Calculated properties

TiTa2Fe8Al (space group R3m, #160) / DFT-r2SCAN / mean energy for a set of vacant lattice sites 2.26 eV
ScSb2 (space group I4/mcm, #140) / DFT-r2SCAN / mean energy for a set of vacant lattice sites 1.28 eV
τ-manganese aluminum / DFT-r2SCAN / mean energy for a set of vacant lattice sites 1.84 eV
ZrRhSi (space group Pnma, #62) / DFT-r2SCAN / mean energy for a set of vacant lattice sites 2.46 eV
Rh5Ga2Al (space group Pbam, #55) / DFT-r2SCAN / mean energy for a set of vacant lattice sites 1.55 eV
ScNi2Al (space group Fm-3m, #225) / DFT-r2SCAN / mean energy for a set of vacant lattice sites 0.66 eV